First-principles data

- Na3PaNp2N6 [C2/m]: DFT (r2SCAN) mean Bader basin volume V_Bader of Na 9.1 Å³, mean Bader basin volume V_Bader of Pa 17.6 Å³, mean Bader basin volume V_Bader of Np 17.0 Å³, mean Bader basin volume V_Bader of N 17.3 Å³
- MgPd15In4 [P4/mmm]: DFT (r2SCAN) mean Bader basin volume V_Bader of Mg 5.4 Å³, mean Bader basin volume V_Bader of Pd 16.9 Å³, mean Bader basin volume V_Bader of In 14.5 Å³
- Sc6BiSb3As2 [C2/m]: DFT (r2SCAN) mean Bader basin volume V_Bader of Sc 12.0 Å³, mean Bader basin volume V_Bader of Bi 37.8 Å³, mean Bader basin volume V_Bader of Sb 37.6 Å³, mean Bader basin volume V_Bader of As 32.7 Å³
- CoMn5Se12 [C2/m]: r2SCAN+rVV10 mean Bader basin volume V_Bader of Co 10.2 Å³, mean Bader basin volume V_Bader of Mn 10.1 Å³, mean Bader basin volume V_Bader of Se 25.9 Å³
- Cu2ZrSn2S5 [C2/m]: DFT (r2SCAN) mean Bader basin volume V_Bader of Cu 12.6 Å³, mean Bader basin volume V_Bader of Zr 12.7 Å³, mean Bader basin volume V_Bader of Sn 22.6 Å³, mean Bader basin volume V_Bader of S 24.6 Å³
- Pt2RhAl [Cmmm]: DFT (r2SCAN) mean Bader basin volume V_Bader of Pt 18.9 Å³, mean Bader basin volume V_Bader of Rh 14.4 Å³, mean Bader basin volume V_Bader of Al 5.4 Å³
- MnNi2Ir [P4/mmm]: DFT (r2SCAN) mean Bader basin volume V_Bader of Mn 9.6 Å³, mean Bader basin volume V_Bader of Ni 10.9 Å³, mean Bader basin volume V_Bader of Ir 17.3 Å³
- HfFeCo [Imma]: DFT (r2SCAN) mean Bader basin volume V_Bader of Hf 14.0 Å³, mean Bader basin volume V_Bader of Fe 13.7 Å³, mean Bader basin volume V_Bader of Co 14.5 Å³